First-principles data

Compound; Symmetry; System; experiment; Functional; Result
In2CoNiSb2; R3m; +1% biaxial strain in the (10-10) plane; -; DFT (r2SCAN); lowest zone-centre optic mode frequency (negative when imaginary) 75.55 1/cm
LaAuOS; Cmme; -; -; WC; lowest zone-centre optic mode frequency (negative when imaginary) 29.79 1/cm
RbCdYBr5Cl; P1; +2% uniaxial strain along [001], other dimensions held; -; DFT (PBEsol); "lowest zone-centre optic mode frequency (negative when imaginary) 30.59 1/cm; mean clamped-ion dielectric constant 3.068; isotropically averaged refractive index n(λ → ∞) 1.752"
bismuth tantalate (BiTaO4); I4_1/a; -; -; hybrid DFT (HSE06); lowest zone-centre optic mode frequency (negative when imaginary) 51.46 1/cm
ordered AuBr0.5I0.5; P-42_1m; at 0.5 GPa; -; r2SCAN+D3(BJ); lowest zone-centre optic mode frequency (negative when imaginary) 21.31 1/cm
HfTiMoCo; P4mm; keeping the HfTiMoPt lattice; -; MACE-MPA-0 (machine-learned potential); lowest zone-centre optic mode frequency (negative when imaginary) 79.90 1/cm
ScYO3; R-3; -; ScYO3 (cubic sesquioxide, Ia-3): thermal conductivity 4.1 W/(m K) (single crystal, undoped); DFT (PBEsol); "lowest zone-centre optic mode frequency (negative when imaginary) 166.2 1/cm; lattice thermal conductivity at 300 K, averaged over x, y and z 8.866 W/(m·K); phonon thermal conductivity perpendicular to the c-axis at 300 K 8.913 W/(m·K); c-axis component of the lattice thermal conductivity tensor at 300 K 8.773 W/(m·K); mean κ_lat of the monoisotopic crystal at T = 300 K 8.868 W/(m·K)"
CdSnBr6; R-3; -; -; SevenNet-l3i5 (machine-learned potential); lowest zone-centre optic mode frequency (negative when imaginary) 27.69 1/cm
HfTiWN3; I4mm; -; -; DFT (PBEsol); lowest zone-centre optic mode frequency (negative when imaginary) 58.36 1/cm
Al3NP2; P3m1; at 20 GPa; -; DFT (r2SCAN); lowest zone-centre optic mode frequency (negative when imaginary) 62.99 1/cm
NaLaCu2I6; R-3; -; -; PET-OMat-S (machine-learned potential); lowest zone-centre optic mode frequency (negative when imaginary) 21.64 1/cm
ordered In0.5Ga0.25Al0.25P; P3m1; at 8 GPa; -; hybrid DFT (HSE06); lowest zone-centre optic mode frequency (negative when imaginary) 41.59 1/cm
AlBAs2; R3m; -3% uniaxial strain along [1-100], other dimensions held; -; DFT (r2SCAN); lowest zone-centre optic mode frequency (negative when imaginary) 92.48 1/cm
L12 PtNi3; Pm-3m; -; -; hybrid DFT (HSE06); lowest zone-centre optic mode frequency (negative when imaginary) 145.6 1/cm
Mg2SeTe; P3m1; at 3 GPa; -; DFT (PBEsol); "lowest zone-centre optic mode frequency (negative when imaginary) 38.61 1/cm; lattice thermal conductivity at 300 K, averaged over x, y and z 3.910 W/(m·K); phonon thermal conductivity perpendicular to the c-axis at 300 K 4.007 W/(m·K); c-axis component of the lattice thermal conductivity tensor at 300 K 3.717 W/(m·K); mean κ_lat of the monoisotopic crystal at T = 300 K 3.986 W/(m·K)"
CuAgPb2N2O2; Pm; -; -; DFT (r2SCAN); lowest zone-centre optic mode frequency (negative when imaginary) -26.93 1/cm